Simulation summary

Within DD-RSH-CAM, a Pt dopant on a Zn site (site 2 of 3) in Zn3Mo2O9 [P2_1/m] (1 in 6) is found to have a calculated width of the largest electronic gap close to EF of 5.050 eV and a calculated occupied-unoccupied gap of 5.050 eV.

MgCu5Al2 [P4/mmm] was studied in r²SCAN, where its bare intraband plasma frequency ħω_p equals 8.10 eV, its minimum unscreened plasma energy over polarizations equals 7.88 eV, its energy of the lowest plasmon mode equals 15.10 eV, its percentage of solar radiation absorbed by an opaque slab equals 27 %, its VLT (10 nm film) equals 31 % and its hyperbolic window width equals 0.00 eV.